Simulation summary

Formula & Symmetry & Case & Functional & Hole mass in HSE06, in the lightest direction [mₑ] & Hole mass in HSE06, in the heaviest direction [mₑ] & Assured density-of-states mass of the holes in HSE06 [mₑ] & Complexity factor of the holes in HSE06 & Assured complexity factor of the holes in HSE06 & Least vertical distance from the holes' band to the next, near its edge, in HSE06 [eV] \\
\hline
CdBeSe$_2$ & Pna2$_1$, no. 33 & carriers: holes & HSE06 & 0.46 & 1.28 & 0.68 & 0.9 & 0.9 & 0.04 \\